compound, space group, method, result
HfVGa4, Pmmm, DFT-PBE, volume of the conventional unit cell 100.4 Å³; number of formula units Z 1
MgScAlO4, R3m, DFT (r2SCAN), unit cell volume (hexagonal axes) 225.8 Å³; number of atoms in the cell 21; volume per atom 10.75 Å³
LaPd2SbP, P4/nmm, PET-OMat-S (machine-learned potential), unit cell volume 207.0 Å³; number of atoms in the cell 10
Mg3SeS2, Immm, r2SCAN+rVV10, volume of the unit cell (12 atoms) 220.9 Å³
BaYPd2Ga2, P-3m1, DFT (r2SCAN), unit cell volume 141.2 Å³; number of formula units Z 1
Mg6Pd8PbAs, P2/m, PET-OMAD-S (machine-learned potential), unit cell volume (16 atoms) 255.4 Å³
ZrSnTe4, Cmc21, HSE06+D3, unit cell volume (24 atoms) 766.2 Å³
Mn3Ge, I4/mmm, DFT (r2SCAN), volume of the conventional unit cell 103.0 Å³; number of formula units Z 2
MoCo3Ni3, P4mm, DFT (r2SCAN), unit cell volume 630.0 Å³; number of formula units Z 8; volume per atom 11.25 Å³
chromite (FeCr2O4), -, vdW-DF-cx, unit cell volume (56 atoms) 569.5 Å³
BeZnGe2As4, I-4, DFT (r2SCAN), cell volume 338.7 Å³; number of atoms in the cell 16
Na2ZnSn2S6, Fdd2, OFR2, unit cell volume (Z = 8) 2193 Å³; volume per atom 24.92 Å³